Within r2SCAN+rVV10, Th₂PoTe (space group P4/mmm, tetragonal) is found to have a unit cell volume of 117.6 Å³ and a number of atoms in the cell of 4.
Within GGA-PBE, GdPt₂Si (space group Pnma, orthorhombic) is found to have a unit cell volume (16 atoms) of 288.3 Å³.
Within r²SCAN, Ti₆PdHg (space group Pm3̄, cubic) is found to have a unit cell volume of 133.5 Å³ and a number of formula units Z of 1.
Within r²SCAN, Ba₃Sr₂BiCuTi₅O₁₈ (space group P3m1, trigonal) is found to have a unit cell volume of 377.7 Å³ and a number of atoms in the cell of 30.
Within r²SCAN, ScTi₆C₃O₆ (space group P3̄1m, trigonal) is found to have a unit cell volume (16 atoms) of 174.7 Å³ and a volume per atom of 10.92 Å³.
Within r²SCAN, RuIn₃ (space group P4₂/mnm, tetragonal) is found to have a unit cell volume (16 atoms) of 359.8 Å³ and a volume per atom of 22.49 Å³.
Within r²SCAN, Tb2Ni6CdAl8Si (space group Cmmm) is found to have a unit cell volume of 544.7 Å³ and a number of formula units Z of 2.
Within CHGNet 0.3.0 (machine-learned potential), YCrO3 (space group R-3c) (remark: not the ground state) is found to have a unit cell volume (hexagonal axes, 30 atoms) of 343.1 Å³.